First-principles data

cubic BiAuCu4 in F-43m; r²SCAN; ΔE_hull 151 meV atom⁻¹; crystal binding energy relative to isolated atoms 3.42 eV/atom; N(E_F) 0.24 per eV per atom; unenhanced Sommerfeld coefficient γ 3.36 mJ/(mol K²); ρ 12.18 g/cm³; E_form (SOC) 0.156 eV/atom
La2InGa3 in Fmmm; r²SCAN; ΔE_hull 27 meV atom⁻¹; crystal binding energy relative to isolated atoms 3.88 eV/atom; N(E_F) 0.46 per eV per atom; unenhanced Sommerfeld coefficient γ 6.48 mJ/(mol K²); ρ 6.56 g/cm³
triclinic FeLaN3 in P-1; r²SCAN; ΔE_hull 150 meV atom⁻¹; crystal binding energy relative to isolated atoms 5.26 eV/atom; N(E_F) 0.07 per eV per atom; unenhanced Sommerfeld coefficient γ 0.85 mJ/(mol K²); ρ 5.94 g/cm³
Sc4Ir7Si6 in Im-3m; r²SCAN; specific heat capacity at room temperature 0.231 J g⁻¹ K⁻¹; electronic contribution to the heat capacity 5 J/(mol K)